Simulation summary

We ran r2SCAN on tetragonal BaNbRuAs2 (I-4m2, tetragonal) and found that its energy above the ground-state hull is 66 meV/atom, its E_coh per atom is 4.92 eV per atom, its total density of states (TDOS) at E_F is 0.51 per eV per atom, its bare linear specific-heat coefficient γ_b is 6.05 mJ/(mol K²) and its theoretical density is 7.09 g/cc.